DFT results

Calculations on the interface of GaSb with MgS1−xTex (x = 0.5625) grown on GaSb(110) with HSE06 + spin-orbit coupling (remark: this method failed a lab check: barrier for electrons) yield a conduction band discontinuity ΔEc (positive if higher in MgS0.4375Te0.5625) of 0.458 eV. Calculations on the interface of AlAs1−xSbx (x = 0.375) with In0.25Al0.75As0.5Sb0.5 grown on InP(001) with HSE06 + spin-orbit coupling yield a conduction band discontinuity ΔEc (positive if higher in In0.25Al0.75As0.5Sb0.5) of 0.156 eV, a valence band discontinuity ΔEv (positive if higher in AlAs0.625Sb0.375) of -0.234 eV, a theoretical energy gap of AlAs0.625Sb0.375 of 1.523 eV and a theoretical energy gap of In0.25Al0.75As0.5Sb0.5 of 1.445 eV. With HSE06 + spin-orbit coupling, we obtain for the interface of Al0.25Ga0.75As0.375P0.625 with GaAs grown on GaAs(001) a conduction band discontinuity ΔEc (positive if higher in GaAs) of -0.159 eV, a valence band discontinuity ΔEv (positive if higher in Al0.25Ga0.75As0.375P0.625) of -0.313 eV, a theoretical energy gap of Al0.25Ga0.75As0.375P0.625 of 1.78 eV and a theoretical energy gap of GaAs of 1.30 eV. With HSE06 + spin-orbit coupling, we obtain for the interface of AlxGa1−xAs (x = 0.5625) with AlxGa1−xP (x = 0.6875) grown on GaAs(001) a conduction band discontinuity ΔEc (positive if higher in Al0.6875Ga0.3125P) of -0.510 eV, a valence band discontinuity ΔEv (positive if higher in Al0.5625Ga0.4375As) of 0.393 eV, a theoretical energy gap of Al0.5625Ga0.4375As of 1.956 eV and a theoretical energy gap of Al0.6875Ga0.3125P of 1.838 eV. With a dielectric-dependent hybrid + spin-orbit coupling, we obtain for BaTiO3/SrHfO3 on KNbO3(001) (remark: this method failed a lab check: barrier for electrons) a conduction band discontinuity ΔEc (positive if higher in SrHfO3) of 2.38 eV. Calculations on the interface of LaAlxSc1−xO3 (x = 0.5) with CaZrO3 grown on CaZrO3(001) with a dielectric-dependent hybrid + spin-orbit coupling (remark: this method failed a lab check: barrier for electrons) yield a conduction band discontinuity ΔEc (positive if higher in CaZrO3) of -0.607 eV. Calculations on Si0.25Ge0.75/Si0.5Ge0.5 on Si0.5Ge0.5(110) with HSE06 + spin-orbit coupling yield a conduction band discontinuity ΔEc (positive if higher in Si0.5Ge0.5) of -0.096 eV, a valence band discontinuity ΔEv (positive if higher in Si0.25Ge0.75) of 0.273 eV, a theoretical energy gap of Si0.25Ge0.75 of 0.815 eV and a theoretical energy gap of Si0.5Ge0.5 of 0.991 eV. With HSE06 + spin-orbit coupling, we obtain for the interface of InxGa1−xAs (x = 0.8125) with AlAs1−xSbx (x = 0.875) grown on InAs(001) a conduction band discontinuity ΔEc (positive if higher in AlAs0.125Sb0.875) of 1.33 eV, a valence band discontinuity ΔEv (positive if higher in In0.8125Ga0.1875As) of -0.0931 eV, a theoretical energy gap of In0.8125Ga0.1875As of 0.262 eV and a theoretical energy gap of AlAs0.125Sb0.875 of 1.50 eV. With HSE06 + spin-orbit coupling, we obtain for GaAs0.5625Sb0.4375/In0.9375Ga0.0625P on InP(110) a conduction band discontinuity ΔEc (positive if higher in In0.9375Ga0.0625P) of -0.094 eV, a valence band discontinuity ΔEv (positive if higher in GaAs0.5625Sb0.4375) of 0.792 eV, a theoretical energy gap of GaAs0.5625Sb0.4375 of 0.653 eV and a theoretical energy gap of In0.9375Ga0.0625P of 1.351 eV. Calculations on the interface of Si1−xGex (x = 0.875) with Si1−xGex (x = 0.09375) grown on Si0.25Ge0.75(001) with HSE06 + spin-orbit coupling yield a conduction band discontinuity ΔEc (positive if higher in Si0.90625Ge0.09375) of -0.683 eV, a valence band discontinuity ΔEv (positive if higher in Si0.125Ge0.875) of 0.476 eV, a theoretical energy gap of Si0.125Ge0.875 of 0.856 eV and a theoretical energy gap of Si0.90625Ge0.09375 of 0.648 eV. Calculations on Hg0.25Cd0.75Se/MgS0.0625Se0.5625Te0.375 on GaSb(001) with HSE06 + spin-orbit coupling yield a conduction band discontinuity ΔEc (positive if higher in MgS0.0625Se0.5625Te0.375) of 1.686 eV, a valence band discontinuity ΔEv (positive if higher in Hg0.25Cd0.75Se) of 0.230 eV, a theoretical energy gap of Hg0.25Cd0.75Se of 0.918 eV and a theoretical energy gap of MgS0.0625Se0.5625Te0.375 of 2.834 eV. Calculations on Zn0.4375Cd0.5625Se/Zn0.1875Cd0.25Mg0.5625S0.625Se0.375 on InP(001) with HSE06 + spin-orbit coupling yield a conduction band discontinuity ΔEc (positive if higher in Zn0.1875Cd0.25Mg0.5625S0.625Se0.375) of 0.620 eV, a valence band discontinuity ΔEv (positive if higher in Zn0.4375Cd0.5625Se) of 0.633 eV, a theoretical energy gap of Zn0.4375Cd0.5625Se of 1.68 eV and a theoretical energy gap of Zn0.1875Cd0.25Mg0.5625S0.625Se0.375 of 2.94 eV. With HSE06 + spin-orbit coupling, we obtain for the interface of CdxMg1−xS (x = 0.3125) with ZnSe grown on GaAs(110) a conduction band discontinuity ΔEc (positive if higher in ZnSe) of -0.0791 eV, a valence band discontinuity ΔEv (positive if higher in Cd0.3125Mg0.6875S) of -1.13 eV, a theoretical energy gap of Cd0.3125Mg0.6875S of 3.52 eV and a theoretical energy gap of ZnSe of 2.32 eV. Calculations on the interface of GaAs with In0.25Al0.25Ga0.5As0.3125P0.6875 grown on GaAs(001) with HSE06 + spin-orbit coupling yield a conduction band discontinuity ΔEc (positive if higher in In0.25Al0.25Ga0.5As0.3125P0.6875) of 0.281 eV, a valence band discontinuity ΔEv (positive if higher in GaAs) of 0.408 eV, a theoretical energy gap of GaAs of 1.30 eV and a theoretical energy gap of In0.25Al0.25Ga0.5As0.3125P0.6875 of 1.99 eV. Calculations on the interface of In0.75Al0.1875Ga0.0625As0.625Sb0.375 with In0.25Al0.1875Ga0.5625Sb grown on GaSb(110) with HSE06 + spin-orbit coupling yield a conduction band discontinuity ΔEc (positive if higher in In0.25Al0.1875Ga0.5625Sb) of 0.661 eV, a valence band discontinuity ΔEv (positive if higher in In0.75Al0.1875Ga0.0625As0.625Sb0.375) of -0.411 eV, a theoretical energy gap of In0.75Al0.1875Ga0.0625As0.625Sb0.375 of 0.456 eV and a theoretical energy gap of In0.25Al0.1875Ga0.5625Sb of 0.706 eV. Calculations on the interface of In0.3125Al0.1875Ga0.5N with InxGa1−xN (x = 0.125) grown on In0.125Ga0.875N(0001) with HSE06 + spin-orbit coupling yield a conduction band discontinuity ΔEc (positive if higher in In0.125Ga0.875N) of 0.258 eV, a theoretical energy gap of In0.3125Al0.1875Ga0.5N of 2.345 eV and a theoretical energy gap of In0.125Ga0.875N of 2.689 eV. Calculations on the interface of Si1−xGex (x = 0.96875) with Si1−xGex (x = 0.875) grown on Si0.75Ge0.25(110) with HSE06 + spin-orbit coupling yield a conduction band discontinuity ΔEc (positive if higher in Si0.125Ge0.875) of -0.0198 eV, a valence band discontinuity ΔEv (positive if higher in Si0.03125Ge0.96875) of 0.0979 eV, a theoretical energy gap of Si0.03125Ge0.96875 of 0.471 eV and a theoretical energy gap of Si0.125Ge0.875 of 0.549 eV. With HSE06 + spin-orbit coupling, we obtain for the interface of InxGa1−xN (x = 0.125) with AlxGa1−xN (x = 0.6875) grown on GaN(10−10) a conduction band discontinuity ΔEc (positive if higher in Al0.6875Ga0.3125N) of 0.999 eV, a theoretical energy gap of In0.125Ga0.875N of 2.77 eV and a theoretical energy gap of Al0.6875Ga0.3125N of 4.28 eV. With HSE06 + spin-orbit coupling, we obtain for the interface of InxAl1−xP (x = 0.125) with Al0.9375Ga0.0625As0.9375Sb0.0625 grown on GaAs(001) a conduction band discontinuity ΔEc (positive if higher in Al0.9375Ga0.0625As0.9375Sb0.0625) of 0.332 eV, a valence band discontinuity ΔEv (positive if higher in In0.125Al0.875P) of -0.493 eV, a theoretical energy gap of In0.125Al0.875P of 1.949 eV and a theoretical energy gap of Al0.9375Ga0.0625As0.9375Sb0.0625 of 1.788 eV. Calculations on CaZrO3/KTa0.75Nb0.25O3 on SrTiO3(001) with a dielectric-dependent hybrid + spin-orbit coupling (remark: this method failed a lab check: barrier for electrons) yield a conduction band discontinuity ΔEc (positive if higher in KTa0.75Nb0.25O3) of -2.539 eV. Calculations on CdS/ZnSe0.625Te0.375 on InP(001) with HSE06 + spin-orbit coupling yield a conduction band discontinuity ΔEc (positive if higher in ZnSe0.625Te0.375) of 0.802 eV, a valence band discontinuity ΔEv (positive if higher in CdS) of -1.056 eV, a theoretical energy gap of CdS of 2.092 eV and a theoretical energy gap of ZnSe0.625Te0.375 of 1.838 eV. Calculations on the interface of β-(InxGa1−x)2O3 (x = 0.125) with β-Ga2O3 grown on β-Al0.5In0.25Ga1.25O3(−201) with a dielectric-dependent hybrid + spin-orbit coupling yield a conduction band discontinuity ΔEc (positive if higher in β-Ga2O3) of 0.030 eV, a theoretical energy gap of β-In0.25Ga1.75O3 of 4.841 eV and a theoretical energy gap of β-Ga2O3 of 4.977 eV. Calculations on Al0.375Ga0.625P/Al0.5Ga0.5P on Al0.5Ga0.5P(110) with HSE06 + spin-orbit coupling yield a conduction band discontinuity ΔEc (positive if higher in Al0.5Ga0.5P) of -0.079 eV, a valence band discontinuity ΔEv (positive if higher in Al0.375Ga0.625P) of 0.076 eV, a theoretical energy gap of Al0.375Ga0.625P of 2.233 eV and a theoretical energy gap of Al0.5Ga0.5P of 2.229 eV. Calculations on the interface of ZnxCd1−xSe (x = 0.6875) with HgxZn1−xS (x = 0.4375) grown on GaAs(001) with HSE06 + spin-orbit coupling yield a conduction band discontinuity ΔEc (positive if higher in Hg0.4375Zn0.5625S) of -0.570 eV, a valence band discontinuity ΔEv (positive if higher in Zn0.6875Cd0.3125Se) of 0.395 eV, a theoretical energy gap of Zn0.6875Cd0.3125Se of 1.890 eV and a theoretical energy gap of Hg0.4375Zn0.5625S of 1.714 eV. Calculations on the interface of GaP with GaAs grown on AlP(001) with HSE06 + spin-orbit coupling yield a conduction band discontinuity ΔEc (positive if higher in GaAs) of -0.00167 eV, a valence band discontinuity ΔEv (positive if higher in GaP) of -0.678 eV, a theoretical energy gap of GaP of 2.15 eV and a theoretical energy gap of GaAs of 1.47 eV. Calculations on the interface of HgxZn1−xSe (x = 0.1875) with CdxMg1−xS (x = 0.25) grown on GaAs(001) with HSE06 + spin-orbit coupling yield a conduction band discontinuity ΔEc (positive if higher in Cd0.25Mg0.75S) of 0.613 eV, a valence band discontinuity ΔEv (positive if higher in Hg0.1875Zn0.8125Se) of 1.43 eV, a theoretical energy gap of Hg0.1875Zn0.8125Se of 1.66 eV and a theoretical energy gap of Cd0.25Mg0.75S of 3.71 eV. Calculations on the interface of β-AlGaO3 with β-Al0.5In0.25Ga1.25O3 grown on β-Al0.5Ga1.5O3(001) with a dielectric-dependent hybrid + spin-orbit coupling yield a conduction band discontinuity ΔEc (positive if higher in β-Al0.5In0.25Ga1.25O3) of -0.755 eV, a theoretical energy gap of β-AlGaO3 of 6.190 eV and a theoretical energy gap of β-Al0.5In0.25Ga1.25O3 of 5.241 eV. Calculations on the interface of CdxMg1−xS (x = 0.0625) with Hg0.1875Zn0.8125S0.5Se0.5 grown on ZnSe(001) with HSE06 + spin-orbit coupling yield a conduction band discontinuity ΔEc (positive if higher in Hg0.1875Zn0.8125S0.5Se0.5) of -0.869 eV, a valence band discontinuity ΔEv (positive if higher in Cd0.0625Mg0.9375S) of -1.393 eV, a theoretical energy gap of Cd0.0625Mg0.9375S of 4.285 eV and a theoretical energy gap of Hg0.1875Zn0.8125S0.5Se0.5 of 2.023 eV. With HSE06 + spin-orbit coupling, we obtain for the interface of InxAl1−xAs (x = 0.1875) with InxAl1−xP (x = 0.75) grown on InP(001) a conduction band discontinuity ΔEc (positive if higher in In0.75Al0.25P) of -0.157 eV, a valence band discontinuity ΔEv (positive if higher in In0.1875Al0.8125As) of 0.162 eV, a theoretical energy gap of In0.1875Al0.8125As of 1.753 eV and a theoretical energy gap of In0.75Al0.25P of 1.759 eV. Calculations on PbSn0.75Ti0.25O3/SrHfO3 on CaHfO3(001) with a dielectric-dependent hybrid + spin-orbit coupling (remark: this method failed a lab check: barrier for electrons) yield a conduction band discontinuity ΔEc (positive if higher in SrHfO3) of 1.793 eV. With HSE06 + spin-orbit coupling, we obtain for CdS/Zn0.1875Cd0.8125S on GaAs(001) a conduction band discontinuity ΔEc (positive if higher in Zn0.1875Cd0.8125S) of 0.141 eV, a valence band discontinuity ΔEv (positive if higher in CdS) of 0.044 eV, a theoretical energy gap of CdS of 2.043 eV and a theoretical energy gap of Zn0.1875Cd0.8125S of 2.228 eV. Calculations on the interface of AlAs1−xSbx (x = 0.5) with InxAl1−xAs (x = 0.375) grown on InP(001) with HSE06 + spin-orbit coupling yield a conduction band discontinuity ΔEc (positive if higher in In0.375Al0.625As) of -0.234 eV, a valence band discontinuity ΔEv (positive if higher in AlAs0.5Sb0.5) of 0.279 eV, a theoretical energy gap of AlAs0.5Sb0.5 of 1.566 eV and a theoretical energy gap of In0.375Al0.625As of 1.611 eV.